Formula; Space group; Case; Theory; Result
HfPd3Rb2S6; #69; -; DFT (r2SCAN); "electron density-of-states effective mass 1.3 m₀; conduction band effective density of states Nc at 300 K 3.6e+19 cm^-3; E_CB2 − E_CB1 0.14 eV; hole effective mass mh* 2.2 m₀; hole density-of-states effective mass 5.4 m₀; effective density of states in the valence band at 300 K 3.2e+20 cm^-3"
In7Pt4Rh2Sn; #6; +0.8% uniaxial strain along [100]; DFT (r2SCAN); theoretical VBM–CBM gap 0.00 eV